DFT results

Formula & Symmetry & Case & Method & Result \\
\hline
AgTiF5 & No. 74 & - & r2SCAN, harmonic & lowest optical phonon frequency ω_opt(Γ) in r2SCAN (< 0 if imaginary) -76 cm^-1; r2SCAN maximum zone-center phonon frequency without the nonanalytic correction 681 cm^-1; lowest phonon frequency at cell-doubling wave vectors from r2SCAN (negative values denote imaginary modes) -69 cm^-1; most negative vibrational frequency with the r2SCAN meta-GGA (0 if all frequencies are real) -76 cm^-1; maximum phonon wavenumber at the r2SCAN level 750 cm^-1 \\
SnGeSe2 & No. 26 & 2D form, 2 layers & rev-vdW-DF2 & cleaving energy 0.54 J/m^2 \\